DFT results

Q: What does SevenNet-l3i5 (machine-learned potential) give for HfMo2N3 (P63/mmc)?
A: The unit-cell volume (12 atoms) is 131.5 Å³ and the volume per atom is 10.96 Å³.

Task: estimate the DFT-r2SCAN result for Ba3Sc4O9 (R-3).
Answer: unit-cell volume (hexagonal axes) 691.2 Å³ and number of formula units Z 3

Q: What does r2SCAN+rVV10 give for Ba2NpSnS6 (P21/c)?
A: The unit-cell volume (Z = 2) is 522.6 Å³.

Q: What does DFT-PBE give for ErPdGe (Pnma)?
A: The unit-cell volume (Z = 4) is 231.8 Å³.

Q: What does PET-OMAD-S (machine-learned potential) give for CdHg2Te2Se (Cmc21)?
A: The unit-cell volume (Z = 4) is 776.9 Å³ and the volume per atom is 32.37 Å³.

Q: What does DFT-PBEsol give for Au3AsSe3 (R3c)?
A: The unit-cell volume (hexagonal axes) is 932.7 Å³ and the number of formula units Z is 6.

Q: What does DFT-r2SCAN give for Y2Rh3In5 (Cmc21)?
A: The unit-cell volume (40 atoms) is 838.8 Å³ and the volume per atom is 20.97 Å³.

Q: What does DFT-PBEsol give for LiCu3O2 (R-3m)?
A: The unit-cell volume (hexagonal axes, 18 atoms) is 223.9 Å³.

Task: estimate the DFT-r2SCAN result for Ti8CN2 (C2/m).
Answer: unit-cell volume 300.1 Å³ and number of formula units Z 2

Q: What does optPBE-vdW give for CuCl2 (P21/c)?
A: The unit-cell volume is 130.8 Å³ and the number of atoms in the cell is 6.

Q: What does vdW-DF-cx give for BaCaNb2O6 (P4mm)?
A: The unit-cell volume is 133.0 Å³ and the number of atoms in the cell is 10.

Q: What does GAM give for Ta8AlP3 (P422)?
A: The unit-cell volume is 181.5 Å³ and the number of formula units Z is 1.